DFT results

Calculations on eta-N2Ti3 (space group R-3m, rhombohedral) with r2SCAN yield an a-axis plasma energy of 2.5 eV and a c-axis plasma frequency of 3.4 eV.
With r2SCAN, we obtain for IrRhVW (space group I-4m2, tetragonal) an interband contribution to ε2 at 0.5 eV of 47, an interband contribution to ε2 at 0.75 eV of 15, an interband contribution to ε2 at 1 eV of 16, an interband contribution to ε2 at 1.25 eV of 24, an interband contribution to ε2 at 1.5 eV of 28 and an interband contribution to ε2 at 2 eV of 41.